InPb₃Al₈ in P3̄m1 was studied in GGA-PBE, where its cell volume equals 268.1 Å³ and its number of formula units Z equals 1. Lu₂CoGa₈ in P4/mmm was studied in PW91, where its unit cell volume equals 194.0 Å³ and its number of formula units Z equals 1. Cs3Bi in Fm-3m was studied in SevenNet-0 (machine-learned potential), where its unit-cell volume equals 794.9 Å³ and its number of formula units Z equals 4. Within GGA-PBEsol, La5Pb3Br in P63/mcm is found to have a cell volume (Z = 2) of 557.3 Å³. Within r2SCAN+rVV10, TaW₁₇MoS₃₅ in Cm is found to have a cell volume V of 1943 Å³ and a number of formula units Z of 2. AuSbAsBr in R3m was studied in PET-MAD-S 1.6 (machine-learned potential), where its unit cell volume (hexagonal axes) equals 320.6 Å³ and its number of formula units Z equals 3. Sr₂CoWO₆ in Fm3̄m was studied in PET-OMat-S (machine-learned potential), where its cell volume V equals 518.0 Å³, its number of atoms in the cell equals 40 and its volume per atom equals 12.95 Å³. CoNiGeSi in P4mm was studied in DFT-LDA, where its unit cell volume (4 atoms) equals 46.34 Å³.